Calculated properties

C14H13CuN5O2 (P-1)
functional: r²SCAN+rVV10
Cu 3d orbital occupancy per atom: 9.3
Cu 3d-band center vs. VBM (occupied states): -2.78 eV
C 2p orbital occupancy per atom: 2.7
C 2p-band center vs. VBM (occupied states): -5.76 eV
O 2p orbital occupancy per atom: 4.5
O 2p-band center vs. VBM (occupied states): -4.70 eV

Rh5GeSi2 (Pbam)
functional: r2SCAN
Rh 4d orbital occupancy per atom: 8.4
occupied Rh 4d band center relative to the Fermi level: -3.04 eV
Ge 4s orbital occupancy per atom: 1.3
occupied Ge 4s band center relative to the Fermi level: -10.05 eV
Ge 4p orbital occupancy per atom: 2.7
occupied Ge 4p band center relative to the Fermi level: -4.57 eV